SCAN predicts that Tl2AlH5 (space group P4/mmm) has a volume of the conventional unit cell of 123.5 Å³, a number of formula units Z of 1 and a volume per atom of 15.44 Å³. DFT-r2SCAN gives trigonal RbGaMo2O8 (space group P-3m1) a cell volume V of 206.9 Å³, a number of formula units Z of 1 and a volume per atom of 17.24 Å³. MACE-MPA-0 (machine-learned potential) gives Mg2Cd4S4TeSe (space group Cm) a cell volume V of 661.3 Å³ and a number of atoms in the cell of 24. HSE06+D3 predicts that chalcopyrite silver gallium ditelluride has a cell volume V of 468.2 Å³ and a number of formula units Z of 4. r²SCAN+rVV10 predicts that orthorhombic Ba2BiAlS5 (space group Pnma) has a unit cell volume of 964.4 Å³ and a number of atoms in the cell of 36. DFT-r2SCAN gives tetragonal Ti3O4 (space group I4/mmm) a unit cell volume of 138.7 Å³ and a number of atoms in the cell of 14. r²SCAN+rVV10 gives quartz-type aluminum orthoarsenate a unit cell volume (18 atoms) of 239.8 Å³. DFT-r2SCAN gives orthorhombic Th2RuSi3 (space group C2221) a cell volume V of 493.7 Å³, a number of formula units Z of 4 and a volume per atom of 20.57 Å³. DFT-HSE06 gives monoclinic Rb2AlGaSiGe (space group Cm) a unit-cell volume of 729.6 Å³ and a number of formula units Z of 4. PBE+D3(BJ) gives 2H-tungsten(IV) selenide a conventional cell volume of 119.2 Å³ and a number of formula units Z of 2. DFT-r2SCAN gives triclinic Ca7Y8Mn8GeNb8O48 (space group P1) a volume of the unit cell of 972.8 Å³ and a number of atoms in the cell of 80. DFT-PBEsol predicts that orthorhombic RuIr3 (space group Pmmm) has a unit cell volume of 55.43 Å³ and a number of atoms in the cell of 4. DFT-r2SCAN predicts that tetragonal SrLa3Mg2 (space group P4/mmm) has a unit cell volume (6 atoms) of 218.7 Å³ and a volume per atom of 36.45 Å³. GFN1-xTB (tight binding) gives orthorhombic ordered Ge0.1Si0.9 (space group Imm2) a unit cell volume (20 atoms) of 444.2 Å³. PET-OMAD-S (machine-learned potential) predicts that CdMgTe2 (space group P-4m2) has a unit cell volume of 135.1 Å³ and a number of formula units Z of 1. DFT-PBE predicts that tetragonal GdRu6SnB2 (space group P4/mmm) has a volume of the unit cell (Z = 1) of 145.5 Å³. DFT-PBEsol predicts that tetragonal WAs (space group I41md) has a volume of the conventional unit cell of 128.3 Å³ and a number of formula units Z of 4. MACE-MPA-0 (machine-learned potential) predicts that orthorhombic TaPt2Ni (space group F222) has a unit cell volume (16 atoms) of 238.4 Å³ and a volume per atom of 14.90 Å³. r²SCAN+rVV10 predicts that tetragonal cesium tetrahydridoborate (space group P4/nmm) has a conventional cell volume (12 atoms) of 166.8 Å³. DFT-PBE predicts that cubic KSrHfBiO6 (space group F-43m) has a cell volume (Z = 4) of 583.8 Å³. GAM gives tetragonal CdZrNi2 (space group P4/mmm) a unit cell volume of 66.24 Å³ and a number of atoms in the cell of 4. DFT-PBEsol gives Zn2PH (space group P-6m2) a conventional cell volume of 62.83 Å³ and a number of atoms in the cell of 4. DFT-PBEsol predicts that tetragonal mercury(II) telluride (space group P42/mnm) has a unit cell volume of 294.4 Å³, a number of atoms in the cell of 8 and a volume per atom of 36.80 Å³. DFT-r2SCAN gives monoclinic Li5Cu3Hf2Ti2O12 (space group C2) a unit-cell volume (Z = 2) of 512.2 Å³ and a volume per atom of 10.67 Å³.